First-principles data

compound	space group	method	result
HgAl2Se2	C2/m	DFT-r2SCAN	volume of the conventional unit cell 280.5 Å³; number of formula units Z 2
Ga3Te	Fm-3m	PET-OMat-S (machine-learned potential)	unit cell volume 381.0 Å³; number of atoms in the cell 16
HfWCN	P3m1, trigonal	DFT-PBEsol	conventional cell volume 44.13 Å³; number of formula units Z 1
YScCS	P-6m2	DFT-PBEsol	cell volume (8 atoms) 133.7 Å³; volume per atom 16.72 Å³